Calculated properties

crystal  space group  system  theory  remark  magnetization M [Bohr magnetons per atom]
LaPtAs  -  (110) surface slab, film thickness ~7 Å, plane indexed on the ordered lattice, Gd replacing the outermost La atoms  HSE06 hybrid DFT  -  0.93
beta-Mn2V2O7  C2/m  -  r2SCAN meta-GGA  -  0.91
Sr2ZrVO6  #14  -  r2SCAN+U  -  0.10
Y10CoZn3  #194  -  r2SCAN meta-GGA  -  0.00
NiCr2SnO6  #146  -  HISS  -  0.40
NiPd2Au  #166  -  r2SCAN meta-GGA  -  0.38
Na2O  Fm-3m  -  r2SCAN+U  -  0.00
CrNbF6  #139  -  r2SCAN+U  -  0.00
CaLa2SiO6  #36  -  HSE06 hybrid DFT  -  0.00
Mg2NiCl6  C2/m  -  r2SCAN+U+rVV10  -  0.00
RbU(PO4)2  #164  -  r2SCAN+U  -  0.08
Ni2Rh  #63  -  r2SCAN meta-GGA  -  0.90
AgMn2InTe4  #121  ε_biax = +1.5% in the (001) plane  HSE06 hybrid DFT  -  0.00
Ti9Sn4O26  P42/mnm  -  B3LYP  -  0.00
Ba3Fe3NbSi2O14  P321  -  r2SCAN+U  the magnetic order is undecided  0.22
Rb3NpCl7  #8  -  r2SCAN+rVV10  -  0.27